| compound | space group | theory | result |
|---|---|---|---|
| CeAc2N3 | Cmc2_1 | r2SCAN | nearest neighbours (Ce–N) 2.34 Å; nearest neighbours (Ac–N) 2.54 Å |
| Yb2Pt | Pnma | r2SCAN | nearest neighbours (Yb–Pt) 2.86 Å |
| C19H14Cl2O3 | P2_1 | r2SCAN+rVV10 | nearest neighbours (C–H) 1.08 Å; nearest neighbours (C–O) 1.21 Å; nearest neighbours (C–C) 1.33 Å; nearest neighbours (C–Cl) 1.73 Å |
| C12H10CuN6O3 | P-1 | r2SCAN+rVV10 | nearest neighbours (O–H) 0.97 Å; nearest neighbours (C–H) 1.08 Å; nearest neighbours (N–N) 1.16 Å; nearest neighbours (C–O) 1.23 Å; nearest neighbours (C–N) 1.33 Å; nearest neighbours (Cu–N) 1.95 Å |